With DFT-r2SCAN, we obtain for ruarsite (RuAsS) (space group P2_1/c, #14) a vibrational free energy at 50 K of 48 meV per atom, a vibrational free energy at 100 K of 47 meV per atom, a vibrational free energy at 200 K of 37 meV per atom, a vibrational free energy at 298 K of 17 meV per atom, a vibrational free energy at 600 K of -82 meV per atom and a vibrational free energy at 1000 K of -272 meV per atom. With DFT-r2SCAN, we obtain for Gd2Zr2O7 (space group Fd-3m) a vibrational free energy at 50 K of 59 meV per atom, a vibrational free energy at 100 K of 56 meV per atom, a vibrational free energy at 200 K of 44 meV per atom, a vibrational free energy at 298 K of 25 meV per atom, a vibrational free energy at 600 K of -74 meV per atom and a vibrational free energy at 1000 K of -260 meV per atom. Calculations on SnGe2Si (space group I-42d) with DFT-r2SCAN yield a vibrational free energy at 50 K of 38 meV per atom, a vibrational free energy at 100 K of 34 meV per atom, a vibrational free energy at 200 K of 17 meV per atom, a vibrational free energy at 298 K of -10 meV per atom, a vibrational free energy at 600 K of -136 meV per atom and a vibrational free energy at 1000 K of -360 meV per atom. Calculations on hexagonal TiCr2AlC2 (chromium titanium aluminum carbide) (space group P6_3/mmc, #194) with DFT-r2SCAN yield a vibrational free energy at 50 K of 73 meV per atom, a vibrational free energy at 100 K of 72 meV per atom, a vibrational free energy at 200 K of 66 meV per atom, a vibrational free energy at 298 K of 53 meV per atom, a vibrational free energy at 600 K of -22 meV per atom and a vibrational free energy at 1000 K of -176 meV per atom. With DFT-r2SCAN, we obtain for tetragonal RbNa3Li12Si4O16 (space group I4/m, #87) a vibrational free energy at 50 K of 80 meV per atom, a vibrational free energy at 100 K of 79 meV per atom, a vibrational free energy at 200 K of 73 meV per atom, a vibrational free energy at 298 K of 59 meV per atom, a vibrational free energy at 600 K of -14 meV per atom and a vibrational free energy at 1000 K of -165 meV per atom. With DFT-r2SCAN, we obtain for KB3H8 (space group P21/m) a vibrational free energy at 50 K of 196 meV per atom, a vibrational free energy at 100 K of 194 meV per atom, a vibrational free energy at 200 K of 187 meV per atom, a vibrational free energy at 298 K of 177 meV per atom, a vibrational free energy at 600 K of 124 meV per atom and a vibrational free energy at 1000 K of 17 meV per atom. With r2SCAN+rVV10, we obtain for cubic Ba2AgSb (space group Fm-3m, #225) a vibrational free energy at 50 K of 11 meV per atom, a vibrational free energy at 100 K of 0.0 meV per atom, a vibrational free energy at 200 K of -38 meV per atom, a vibrational free energy at 298 K of -88 meV per atom, a vibrational free energy at 600 K of -287 meV per atom and a vibrational free energy at 1000 K of -611 meV per atom. Calculations on tetragonal MgFeCrO4 (space group P4_122, #91) with r2SCAN+U yield a vibrational free energy at 50 K of 73 meV per atom, a vibrational free energy at 100 K of 73 meV per atom, a vibrational free energy at 200 K of 67 meV per atom, a vibrational free energy at 298 K of 55 meV per atom, a vibrational free energy at 600 K of -17 meV per atom and a vibrational free energy at 1000 K of -167 meV per atom. Calculations on Eu2BrClF2 (space group P4mm) with DFT-r2SCAN yield a vibrational free energy at 50 K of 29 meV per atom, a vibrational free energy at 100 K of 24 meV per atom, a vibrational free energy at 200 K of 3 meV per atom, a vibrational free energy at 298 K of -29 meV per atom, a vibrational free energy at 600 K of -171 meV per atom and a vibrational free energy at 1000 K of -419 meV per atom. With r2SCAN+U, we obtain for monoclinic MnAlO(PO4) (space group P2_1/c, #14) a vibrational free energy at 50 K of 91 meV per atom, a vibrational free energy at 100 K of 89 meV per atom, a vibrational free energy at 200 K of 82 meV per atom, a vibrational free energy at 298 K of 68 meV per atom, a vibrational free energy at 600 K of -5 meV per atom and a vibrational free energy at 1000 K of -153 meV per atom. With DFT-r2SCAN, we obtain for Ta3Sb(PO4)6 (space group R3) a vibrational free energy at 50 K of 91 meV per atom, a vibrational free energy at 100 K of 90 meV per atom, a vibrational free energy at 200 K of 81 meV per atom, a vibrational free energy at 298 K of 66 meV per atom, a vibrational free energy at 600 K of -11 meV per atom and a vibrational free energy at 1000 K of -164 meV per atom. With DFT-r2SCAN, we obtain for Nb2CAs MAX phase a vibrational free energy at 50 K of 53 meV per atom, a vibrational free energy at 100 K of 51 meV per atom, a vibrational free energy at 200 K of 40 meV per atom, a vibrational free energy at 298 K of 21 meV per atom, a vibrational free energy at 600 K of -78 meV per atom and a vibrational free energy at 1000 K of -267 meV per atom. Calculations on Sr2ZnWO6 (space group P21/c) with DFT-r2SCAN yield a vibrational free energy at 50 K of 57 meV per atom, a vibrational free energy at 100 K of 55 meV per atom, a vibrational free energy at 200 K of 43 meV per atom, a vibrational free energy at 298 K of 22 meV per atom, a vibrational free energy at 600 K of -78 meV per atom and a vibrational free energy at 1000 K of -268 meV per atom. With r2SCAN+rVV10, we obtain for PbCN2 (space group Pnma) a vibrational free energy at 50 K of 90 meV per atom, a vibrational free energy at 100 K of 86 meV per atom, a vibrational free energy at 200 K of 71 meV per atom, a vibrational free energy at 298 K of 47 meV per atom, a vibrational free energy at 600 K of -57 meV per atom and a vibrational free energy at 1000 K of -247 meV per atom. With DFT-r2SCAN, we obtain for PrCo2Ge2 (space group I4/mmm) a vibrational free energy at 50 K of 32 meV per atom, a vibrational free energy at 100 K of 29 meV per atom, a vibrational free energy at 200 K of 11 meV per atom, a vibrational free energy at 298 K of -17 meV per atom, a vibrational free energy at 600 K of -147 meV per atom and a vibrational free energy at 1000 K of -378 meV per atom. Calculations on tetragonal Mn2ZrS4 (space group P4_122, #91) with DFT-r2SCAN yield a vibrational free energy at 50 K of 36 meV per atom, a vibrational free energy at 100 K of 33 meV per atom, a vibrational free energy at 200 K of 16 meV per atom, a vibrational free energy at 298 K of -11 meV per atom, a vibrational free energy at 600 K of -135 meV per atom and a vibrational free energy at 1000 K of -360 meV per atom.